Computed values

LDA run on Ge2Ga2Te5 (space group P-3m1) finished: cell volume = 226.3 Å³, number of atoms in the cell = 9
GGA-PBEsol run on Cd3ZnSTe3 (space group Amm2) finished: cell volume (16 atoms) = 481.8 Å³, volume per atom = 30.11 Å³
r2SCAN+rVV10 run on Hf4Mn (space group I4/m) finished: cell volume (10 atoms) = 194.4 Å³
MACE-MPA-0 (machine-learned potential) run on La4Co3NiO10 (space group P-1) finished: cell volume = 243.3 Å³, number of formula units Z = 1, volume per atom = 13.52 Å³
MACE-MPA-0 (machine-learned potential) run on InPbSi (space group P6_3/mmc) finished: cell volume = 152.8 Å³, number of formula units Z = 2
r²SCAN run on LiZn4GaO6 (space group C222) finished: cell volume (Z = 2) = 274.1 Å³, volume per atom = 11.42 Å³
r²SCAN run on Eu(OH)2 (space group P-3m1) finished: cell volume (5 atoms) = 63.20 Å³
r²SCAN run on LiTc2Rh3 (space group P-6m2) finished: cell volume = 82.56 Å³, number of atoms in the cell = 6
r²SCAN run on RbPd2F5 (space group Imma) finished: cell volume = 519.7 Å³, number of formula units Z = 4
GGA-PBEsol run on Ni6GeSi2 (space group P-62m) finished: cell volume (9 atoms) = 98.82 Å³, volume per atom = 10.98 Å³
GGA-PBEsol run on Fe2VAl (space group Fm-3m) finished: cell volume = 179.4 Å³, number of atoms in the cell = 16
PET-OMat-S (machine-learned potential) run on ScNi6C2Te2 (space group Pm) finished: cell volume = 165.4 Å³, number of atoms in the cell = 11